CaTiSnP3O12 (R3c)
functional: r2SCAN+U
P–O nearest-neighbor distance: 1.51 Å
Ti–O nearest-neighbor distance: 1.99 Å
Sn–O nearest-neighbor distance: 2.00 Å
Ca–O nearest-neighbor distance: 2.36 Å

Be8Na5RbO11 (P-1)
functional: r2SCAN meta-GGA
Be–O nearest-neighbor distance: 1.53 Å
Na–O nearest-neighbor distance: 2.28 Å
Rb–O nearest-neighbor distance: 2.77 Å